Simulation summary

Task: estimate the DFT-PBEsol result for Mg₂Si (magnesium silicide) (Fm3̄m) (-2.25% [110] uniaxial strain, lateral dimensions fixed).
Answer: E_strain 4.376 meV/atom and uniaxial stress (tension positive) -2.798 GPa

Task: estimate the RPBE result for B3 zinc(II) oxide ((111) plane strained biaxially by +4.5%).
Answer: E_strain 33.44 meV/atom and average in-plane stress (tensile positive) 9.020 GPa